GdBiCo2O6 (Pmc21) by DFT (r2SCAN) => magnetic moment per atom 0.70 μB per atom
P4SiSr2 (#122) by r²SCAN+rVV10 => magnetic moment per atom 0.00 μB per atom
Mn4SSe3 (#187) by r²SCAN+rVV10 => magnetic moment per atom 0.00 μB per atom
BrGaSe (#186) by HSE06+D3 => magnetic moment per atom 0.00 μB per atom
Ce2Mo2C3 (C2/m) by DFT (PBE) => magnetic moment per atom 0.00 μB per atom
Ca2RuO4 (Cmce) by DFT (r2SCAN) (remark: the magnetic order is undecided) => magnetic moment per atom 0.29 μB per atom
BeCO3 (R-3c) by hybrid DFT (HSE06) => magnetic moment per atom 0.00 μB per atom
CdGeN2 (#122) by hybrid DFT (HSE06) => magnetic moment per atom 0.00 μB per atom
HgMgP4 (#7) by r²SCAN+rVV10 => magnetic moment per atom 0.00 μB per atom
F2I2K2Pb (#139) by optB86b-vdW => magnetic moment per atom 0.00 μB per atom
Mn4N5P (#21) by DFT (r2SCAN) => magnetic moment per atom 0.00 μB per atom
CaCl2 (#137) by r²SCAN+rVV10 => magnetic moment per atom 0.00 μB per atom
OSn (#198) by optB86b-vdW => magnetic moment per atom 0.00 μB per atom
Bi2MgTiO6 (P21/c) by DFT (r2SCAN) => magnetic moment per atom 0.00 μB per atom
CsMgAs (P4/nmm) by r²SCAN+rVV10 => magnetic moment per atom 0.00 μB per atom
Ba3OTl (#221) by DFT (PBE) => magnetic moment per atom 0.00 μB per atom
K2LiSb2Sc (#72) by DFT (r2SCAN) => magnetic moment per atom 0.00 μB per atom
ClFeHO (#9) by r²SCAN+U => magnetic moment per atom 0.00 μB per atom
CHf3Si3V2 (#193) by r²SCAN+rVV10 (remark: the magnetic order is undecided) => magnetic moment per atom 0.00 μB per atom
ClGaH3P (#8) by r²SCAN+D4 => magnetic moment per atom 0.00 μB per atom
HK3OS4W (#31) by r²SCAN+rVV10 => magnetic moment per atom 0.00 μB per atom
CCeFe2Ge (#63) by DFT (r2SCAN) => magnetic moment per atom 0.00 μB per atom
KGe2N3 (Pbcn) by DFT (r2SCAN) => magnetic moment per atom 0.00 μB per atom
Ba2HfO6Po (#225) by hybrid DFT (HSE06) => magnetic moment per atom 0.00 μB per atom